Crystal	Space group	Method	Result
MnFeSc2O6	P31m	DFT-r2SCAN	K0 190 GPa
CoSr5P4	P-1	DFT-r2SCAN	cell volume per atom 29.9 Å³/atom